Computed values

[SCAN+rVV10] In3GaPSb3 (Amm2): volume per atom = 30.5 A^3/atom
[r2SCAN+U+rVV10] titanium(III) oxychloride (Pmmn), evaluated at temperature T = 300 K: κ_ph ∥ a = 13 W/mK, lattice thermal conductivity along the b axis = 16 W/mK, lattice thermal conductivity along the c axis = 1.4 W/mK
[r2SCAN] ZrFe2Cu (I4/mmm): formation energy per atom = 0.03 eV atom⁻¹
[PBEsol] La4Ni4As2SbP (Imm2): formation energy per atom = -1.06 eV atom⁻¹
[r2SCAN+rVV10] C8H9NO (P-1): DOS effective mass m_d* of the conduction band = 2.4 m0, effective conduction band density of states (300 K) = 9.5e+19 per cm³, energy separation between the two lowest conduction bands = 0.24 eV, effective hole mass = 9.1 m0, hole DOS effective mass = 13 m0, N_v at room temperature = 1.2e+21 per cm³
[r2SCAN+rVV10] KCaAlTe3 (Cmcm): electron effective mass along a = 0.15 m0, electron mass parallel to the c-axis = 0.63 m0, effective mass of electrons along the crystallographic b axis = 1.2 m0
[r2SCAN+U] copper cobaltite (I4_1/amd): principal component of the electric field gradient at the copper site = -20.5 ×10²¹ V/m², quadrupole asymmetry parameter for copper = 0.04, magnitude of the Cu quadrupole coupling constant = 109 MHz, highest-frequency Cu NQR line = 54.4 MHz, principal component of the electric field gradient at the cobalt site = 1.37 ×10²¹ V/m², quadrupole asymmetry parameter for cobalt = 0.12
[CAM-B3LYP] Pd(IO3)2 (Pbca), on the r2SCAN+rVV10 structure: computed lowest direct bandgap = 6.31 eV
[r2SCAN] EuGa(100) surface (C2/m), outermost layer Eu, subsurface Eu and 2 Ga: specific surface energy = 0.80 J/m2
[r2SCAN+rVV10] Ba2TeBr2 (P-3m1): formation energy per atom = -2.35 eV atom⁻¹
[DD-RSH-CAM] ScInAl2N4 (R-3m): computed band gap = 3.07 eV
[r2SCAN] LuZn3 (Pnma): imaginary part of the interband dielectric function at 3 eV = 14, imaginary part of the interband dielectric function at 5 eV = 6.6